Formula	Space group	Method	Distance to the next valence band of its spin [eV]
GdDyH$_{2}$I$_{4}$	No. 187	r2SCAN+rVV10	0.20